Simulation summary

* Y2Cu2In in Immm: HSE06 volume of the conventional unit cell 214.5 Å³, number of formula units Z 2, volume per atom 21.45 Å³